Calculated properties

NbPt2 (space group Immm), (011) surface, ending in Pt over Nb | r2SCAN meta-GGA | specific surface energy 2.69 J/m^2
As₂Te₂Se (space group R-3m) | r2SCAN and r2SCAN+rVV10 | frequency of the highest polar LO mode 209 cm⁻¹
Co₂CuSe₃ (space group P3m1) | r2SCAN+rVV10 | density 6.79 g cm⁻³ | formation energy with respect to competing phases 91 meV per atom | cohesive energy of the solid 3.94 eV/atom | density of states at the Fermi energy 0.44 per eV per atom
PdNa₂Se₂ (space group Cmc2₁) | r2SCAN meta-GGA | elastic stiffness C44 17.7 GPa | elastic stiffness C55 8.0 GPa | elastic stiffness C66 13.0 GPa
Ag(100) [Fm-3m]/KSnAs(10-10) [P6₃mc] interface | r2SCAN+rVV10 (remark: this method failed a lab check: work of separation) | work of interfacial separation 0.980 J/m^2
CeSrO₂Br (space group Cmc2₁) | HSE06 hybrid DFT | calculated VBM–CBM gap 2.03 eV
C₁₅H₉BrClF₄IO₃ (space group P-1) | r2SCAN+rVV10 | EFG Vzz (I) -124 ×10²¹ V/m² | EFG asymmetry parameter η at the I site 0.34 | I quadrupolar coupling constant CQ (absolute value) 2070 MHz | highest zero-field quadrupole resonance frequency of the I nuclei 608 MHz | EFG Vzz (Br) 75.2 ×10²¹ V/m² | EFG asymmetry parameter η at the Br site 0.08
GaNi₂La₂ (space group P4/mbm) | r2SCAN meta-GGA | CIE L* 80 | redness (a*) -1 | b* (CIELAB color) 1 | chroma in the CIE L*a*b* colour space 1
CdTi₂I₄ (space group C2/m) | DFT (PBEsol) (remark: without LO-TO splitting) | highest phonon wavenumber at q = 0 (without LO–TO splitting) 280 cm⁻¹
Mo₅C₂ (space group C2/c), (11-1)-oriented surface | DFT (PBEsol) | specific surface energy 3.12 J/m^2
BaTiP₂O₈ (space group C2/m), hole transport | r2SCAN + spin-orbit coupling | thermoelectric power at 900 K and a carrier density of 1e+18 cm⁻³ 803 uV/K | thermoelectric power at 900 K and a carrier density of 1e+19 cm⁻³ 605 uV/K | thermoelectric power at 900 K and a carrier density of 1e+20 cm⁻³ 407 uV/K | thermoelectric power at 900 K and a carrier density of 1e+21 cm⁻³ 211 uV/K
SnRh₂RuSc₄ (space group R-3m) | r2SCAN meta-GGA | average Sc Bader charge 1.52 e | average Ru Bader charge -1.62 e | average Rh Bader charge -1.66 e | average Sn Bader charge -1.14 e
Ba₂AsAt (space group R-3m) | r2SCAN+rVV10 | average Ba Bader charge 1.34 e | average As Bader charge -1.88 e | average At Bader charge -0.80 e
Zn₂SrN₂ (space group P-3m1) | AFQMC on cohesion (against r2SCAN) | AFQMC correction to E_coh -0.04 eV/atom
Cd4HgSe5 (space group R3m) | MACE-MPA-0+D3(BJ) (machine-learned potential) | cell volume per atom 29.1 Å^3/atom
cubic sodium tungsten bronze (WNaO₃) | r2SCAN meta-GGA | density 7.27 g cm⁻³ | formation energy with respect to competing phases 4 meV per atom | cohesive energy of the solid 5.80 eV/atom | density of states at the Fermi energy 0.19 per eV per atom
Cd2SnSiAs4 (space group I-42m) | r2SCAN+rVV10 | Fermi-level DOS including spin-orbit effects 0.007 per eV per atom
KTh₂P₃O₁₂ (space group C2/c) | r2SCAN meta-GGA | EFG Vzz (K) 2.19 ×10²¹ V/m² | EFG asymmetry parameter η at the K site 0.51 | K quadrupolar coupling constant CQ (absolute value) 3.19 MHz | highest zero-field quadrupole resonance frequency of the K nuclei 1.66 MHz | EFG Vzz (Th) -25.4 ×10²¹ V/m² | EFG asymmetry parameter η at the Th site 0.91
CsScS2 (space group P63/mmc) | vdW-DF3-opt2 | lowest Γ-point phonon frequency excluding acoustic modes (imaginary reported as negative) 50.74 cm⁻¹
In₂BiS₄ (space group P4/nnc), for T = 300 K | r2SCAN+rVV10 | lattice thermal conductivity along the a axis 1.8 W/m·K | b-direction phonon thermal conductivity kph 1.8 W/m·K | κ_lat (c axis) 2.9 W/m·K
AlBa₃P₃ (space group Cmce) | r2SCAN+rVV10 | LTC in the direction of easiest heat flow at 300 K from the phonon Boltzmann equation at the r2SCAN level 1.65 W/m·K
ordered Hg₀.₅Cd₀.₅Te (space group P-4m2), point defect Li_Cd | HSE06 hybrid DFT | acceptor ionization energy (-/0) 0.02 eV | transition level ε(-/0) measured down from the CBM 0.70 eV
InCuP₂Se₆ (space group P-31c) | r2SCAN + spin-orbit coupling (remark: The undoped crystal's own electrons and holes change the coefficient by 10 μV/K or more up to 10¹⁹ per cm³ at 600 K and up to 10²⁰ at 900 K, and the second set's often at heavier doping and lower temperature too. Those values, of which some even have their sign reversed, hang on the gap, and on giving electrons and holes the same relaxation time. r2SCAN usually makes a gap too narrow) | Sa (undoped, 300 K) -802 uV/K | Sa (undoped, 600 K) -408 uV/K | Sa (undoped, 900 K) -302 uV/K | Seebeck coefficient along c at zero doping and T = 300 K -614 uV/K | Seebeck coefficient along c at zero doping and T = 600 K -349 uV/K | Seebeck coefficient along c at zero doping and T = 900 K -269 uV/K
Ca3SbBO3 (space group P63/mmc) | r2SCAN, at 300 K with vibrations | r2SCAN volume at 300 K including vibrational effects 18.50 Å^3/atom